IrSbS [Pca2_1, #29] / r²SCAN shifted to the HSE06 gap / static refractive index n(0) 3.61 / electronic dielectric constant 13.0 / n(589 nm) 4.17 / Δn (long-wavelength limit) 0.010 / birefringence at 589 nm 0.025 / photon energy hν at the 1 per micron onset of direct absorption 2.34 eV